r²SCAN run on triclinic Ir1 Ni1 Ta10 (space group P1̄, No. 2) finished: E_form = -0.17 eV per atom
r²SCAN run on Y2NbCo2 (space group Immm) finished: E_form = -0.04 eV per atom
r²SCAN run on cubic Al1 Au1 Mn1 Ru1 (space group F4̄3m, No. 216) finished: E_form = -0.38 eV per atom
LDA run on trigonal Al1 As1 In2 P2 (space group P3m1, No. 156) (remark: doubtful: it includes the strain energy of another functional's geometry) finished: E_form = -0.30 eV per atom
r2SCAN+rVV10 run on C16H14BrNO2S2 (space group P-1) finished: E_form = -0.04 eV per atom
r²SCAN run on olivine-type NaTmGeO₄ finished: E_form = -2.73 eV per atom
r²SCAN run on monoclinic O7 P2 Rb2 Sr1 (space group C2/c, No. 15) finished: E_form = -2.72 eV per atom
GGA-PBEsol run on orthorhombic Al3 As2 Ga1 N2 (space group Cmm2, No. 35) finished: E_form = -0.48 eV per atom
r2SCAN+U run on CrRhSnO6 (space group P42nm) finished: E_form = -1.63 eV per atom
PBE+U run on orthorhombic Co5 F12 Tl1 (space group Cmmm, No. 65) finished: E_form = -2.27 eV per atom
r²SCAN run on tetragonal Al4 Fe3 Zn1 (space group P4/mmm, No. 123) finished: E_form = -0.16 eV per atom
r²SCAN run on Cs4K3GaAs2 (space group C2/m) finished: E_form = -0.36 eV per atom
AM05 run on tetragonal Al3 Mn1 Rh2 (space group P4/mmm, No. 123) finished: E_form = -0.80 eV per atom
TM run on tetragonal Cd1 Sn3 Te4 (space group P4/mmm, No. 123) (remark: doubtful: it includes the strain energy of another functional's geometry) finished: E_form = -0.29 eV per atom
r²SCAN run on orthorhombic Mo1 N4 W1 (space group P2₁2₁2₁, No. 19) finished: E_form = -0.24 eV per atom
r²SCAN run on orthorhombic Be5 Co6 Ge1 (space group Cmmm, No. 65) finished: E_form = -0.19 eV per atom
GGA-PBEsol run on orthorhombic As4 Hf1 Mo1 Nb2 (space group Pmm2, No. 25) finished: E_form = -0.69 eV per atom
HSE run on cubic Cl6 Fr2 In1 Tl1 (space group Fm3̄m, No. 225) finished: E_form = -1.60 eV per atom
r²SCAN run on SrNiMnZn (space group R3m) finished: E_form = -0.09 eV per atom
r²SCAN run on tetragonal Co1 Cu1 In2 Ir2 Ti2 (space group P4̄m2, No. 115) finished: E_form = -0.46 eV per atom
r2SCAN+rVV10 run on ScInS3 (space group Cmc21) finished: E_form = -1.44 eV per atom
GGA-PBEsol run on orthorhombic Al1 Co3 Cu2 (space group Amm2, No. 38) finished: E_form = -0.06 eV per atom
HSE run on double perovskite Cs₂NaMoCl₆ (space group Fm3̄m, No. 225) finished: E_form = -1.76 eV per atom
SevenNet-0+D3(BJ) (machine-learned potential) run on orthorhombic Hf1 O8 Si1 Zr2 (space group Immm, No. 71) finished: E_form = -3.18 eV per atom
r2SCAN+rVV10 run on NaDyIn2Cl6 (space group R3) finished: E_form = -1.91 eV per atom
r2SCAN+rVV10 run on tetragonal Al2 Cl8 Sr1 (space group I4₁/acd, No. 142) finished: E_form = -2.15 eV per atom
r2SCAN+SOC run on monoclinic Ac1 Lu1 Na2 Se4 (space group P2/m, No. 10) finished: E_form = -1.93 eV per atom
HSE run on UCuAs2 (space group P4/nmm) (remark: doubtful: it includes the strain energy of another functional's geometry) finished: E_form = -0.85 eV per atom
MS1 run on orthorhombic Mo2 Si3 Ti1 (space group Amm2, No. 38) finished: E_form = -0.28 eV per atom
r²SCAN run on hexagonal Ca3 Ga3 Ge1 Pd2 (space group P6̄2m, No. 189) finished: E_form = -0.63 eV per atom
r2SCAN+U run on trigonal C6 Cs2 Ni2 O15 (space group P3̄1c, No. 163) finished: E_form = -1.56 eV per atom
GGA-PBEsol run on rhombohedral Ag1 Cu1 Sn1 (space group R3̄m, No. 166) finished: E_form = 0.06 eV per atom